DFT results

Ca5Ga6O14 in Cmc2_1, #36 by r2SCAN meta-GGA (remark: signs depend on the cell's orientation) → ionic contribution to the electro-optic coefficient r42 0.58 pm/V, ionic contribution to the electro-optic coefficient r13 0.33 pm/V, ionic contribution to the electro-optic coefficient r51 0.11 pm/V, ionic contribution to the electro-optic coefficient r33 -0.12 pm/V, ionic contribution to the electro-optic coefficient r23 -0.02 pm/V